DFT results

Q: What does r²SCAN give for Ba2Zn3Si4 (C2/m)?
A: The maximum ρλ over the transport axes is 109 ×10⁻¹⁶ Ω m².

Q: What does r2SCAN shifted to the HSE06 gap give for MnV4S8 (F-43m)?
A: The direct absorption coefficient at 589 nm is 36 per μm and the theoretical maximum power conversion efficiency of a 0.5 μm thick solar cell from direct absorption is 30.0 %.

Q: What does r²SCAN give for Hg2ZnTe3 (Cmc21)?
A: The net magnetic moment μ is 0.00 Bohr magnetons per atom.

Task: estimate the r²SCAN result for Sc2Pd9Sb (P4/mmm).
Answer: average Bader charge of Sc 1.67 e, average Bader charge of Pd -0.45 e and average Bader charge of Sb 0.68 e

Task: estimate the r2SCAN+rVV10 result for Co3AuSb12 (R-3).
Answer: Co–Sb nearest-neighbor distance 2.50 Å and Au–Sb nearest-neighbor distance 2.73 Å

Task: estimate the r²SCAN result for Ba3Si4P6 (P21/m) (at 600 K).
Answer: third- to second-order force ratio F3/F2 in percent at classical thermal displacements 24, 100 × τ_4ph⁻¹/τ_total⁻¹ for heat-carrying modes 23 and percent of lattice heat conduction due to interband phonon tunneling 31

Q: What does r2SCAN+rVV10 with HSE06 band edges give for rhombohedral AlF3(11-20)/trigonal SiO2(10-11), fit 4?
A: The valence band offset Ev(AlF3) − Ev(SiO2) is -2.93 eV and the conduction band offset Ec(AlF3) − Ec(SiO2) is -0.0478 eV.

Q: What does r²SCAN give for Fe2Co3Ge (P-3m1)?
A: The mean onsite force constant of the iron atoms is 184 N/m, the mean onsite force constant of the cobalt atoms is 176 N/m and the mean onsite force constant of the germanium atoms is 166 N/m.

Q: What does r²SCAN give for Hf3ZrO8 (P1) (at 600 K)?
A: The phonon thermal conductivity (κph) is 4.8 W/(m K), the monoisotopic lattice thermal conductivity is 4.8 W/(m K), the lattice thermal conductivity at a grain size of 100 nm is 3.7 W/(m K), the lattice thermal diffusivity is 1.4 mm²/s, the isochoric heat capacity per unit volume is 3.42 MJ/(m³ K) and the heat-capacity-weighted anharmonic linewidth-to-frequency ratio in percent is 3.9.

Q: What does r²SCAN give for Sc2TiAl9 (P4/mmm)?
A: The C11 is 204 GPa, the C12 is 48.1 GPa, the C13 is 49.6 GPa, the C33 is 203 GPa, the C44 is 79.7 GPa and the C66 is 77.5 GPa.

Q: What does rVV10 give for MgV2Br6 (C2/m) (on the lattice of MgV2Cl6)?
A: The lowest optical-branch frequency at the BZ center (negative for an imaginary mode) is 62.78 1/cm.

Q: What does r²SCAN give for BaIn6Ga2 (P4/mmm)?
A: The principal EFG component Vzz at the Ba site is 3.96 ×10²¹ V/m², the asymmetry parameter η of the Ba EFG tensor is 0.00, the magnitude of CQ(Ba) is 22.6 MHz, the highest-frequency Ba NQR line is 11.3 MHz, the principal EFG component Vzz at the Ga site is -0.27 ×10²¹ V/m² and the asymmetry parameter η of the Ga EFG tensor is 0.00.

Task: estimate the r²SCAN result for YRh2Ge2 (I4/mmm).
Answer: dω/dP of the highest-frequency phonon 4.7 cm-1/GPa, Grüneisen parameter of the highest-frequency mode 2.51, lowest mode gamma of vibrations at 50 cm-1 or higher 1.3 and K 144 GPa

Q: What does TASK give for zircon-type yttrium orthovanadate?
A: The electron band mass is 1.32 mₑ.

Q: What does r2SCAN+rVV10 give for Sr8P5Br (I-4)?
A: The volume per atom is 28.5 Å3/atom.

Q: What does r²SCAN give for BaNdCuO2(BO3) (P4bm) (at 600 K)?
A: The phonon thermal conductivity (κph) is 1.8 W/(m K), the monoisotopic lattice thermal conductivity is 1.8 W/(m K), the lattice thermal conductivity at a grain size of 100 nm is 1.6 W/(m K), the lattice thermal diffusivity is 0.60 mm²/s, the isochoric heat capacity per unit volume is 2.95 MJ/(m³ K) and the heat-capacity-weighted anharmonic linewidth-to-frequency ratio in percent is 6.8.

Q: What does r²SCAN give for Cs5TlF6 (C2/m)?
A: The valence-band separation Ev1 − Ev2 is 0.74 eV.

Task: estimate the r2SCAN+rVV10 result for AgCrTe2 (R3m).
Answer: average Bader charge of Ag 0.19 e, average Bader charge of Cr 1.03 e and average Bader charge of Te -0.61 e

Task: estimate the r²SCAN result for the (10-1) surface of Sr3AlN3 (P21/c) (ending in 2 Sr over SrAl, from the bulk band edges).
Answer: surface electron affinity -0.49 eV

Task: estimate the r²SCAN result for Ta6Nb5Ir (Immm).
Answer: absorption cross section per unit volume of a small sphere in water from 400 to 700 nm 13 μm²/μm³ and absorption cross section per unit volume of a small sphere in water from 700 to 1350 nm 4.3 μm²/μm³

Q: What does r²SCAN give for Ti2Ni2Cu (P4/mbm)?
A: The maximum ρλ over the transport axes is 14.8 ×10⁻¹⁶ Ω m².

Q: What does r²SCAN give for SnP4O11 (Cmce)?
A: The r2SCAN gap without SOC is 5.03 eV.

Task: estimate the r2SCAN+rVV10 result for amorphous Hf63Ti19Al18 oxide (remark: a learned potential made the glass).
Answer: harmonic heat capacity at 100 K 0.131 kJ/(kg K), harmonic heat capacity at 150 K 0.202 kJ/(kg K), harmonic heat capacity at 200 K 0.261 kJ/(kg K), harmonic heat capacity at 250 K 0.305 kJ/(kg K), harmonic heat capacity at 300 K 0.338 kJ/(kg K) and harmonic heat capacity at 400 K 0.382 kJ/(kg K)

Task: estimate the r²SCAN result for terbium calcium oxyborate (Cm).
Answer: dominant Raman mode frequency 939 1/cm, area % of the strongest Raman peak 14, Raman scattering efficiency of the most intense mode 11 ×10⁻⁹ per cm per sr, total Raman scattering efficiency S 78 ×10⁻⁹ per cm per sr and orientationally averaged clamped-ion permittivity 3.03